Calculated properties

compound, symmetry, system, theory, remark, result
Cd3BeTe4, #215, tellurium-on-cadmium antisite (TeCd), r²SCAN+rVV10 with HSE06 band edges, further charges may be stable, (+2/+1) charge transition level above the VBM 0.23 eV; (+2/+1) charge transition level below the CBM 1.87 eV; (+1/0) charge transition level above the VBM 0.49 eV; donor ionization energy (+1/0) 1.61 eV; (0/-2) charge transition level above the VBM 1.34 eV; (0/-2) charge transition level below the CBM 0.76 eV
ZrMoCN, #160, at 6 GPa, LDA, -, calculated band-gap energy 0.00 eV